Simulation summary

compound & space group & theory & result & lab value \\
\hline
Cr1 Mo1 O7 V1 & P$\bar{1}$ & r2SCAN+U & magnetic moment per atom 0.00 μB/atom & - \\
PTO & P4$_1$22 & DFT-PBE & theoretical density 7.82 g/cm^3; ΔE vs. competing phases 33 meV atom⁻¹; E$_{coh}$ 5.80 eV per atom & PbTiO3 (P4mm): density = 7.9 g/cm³ (single crystal) \\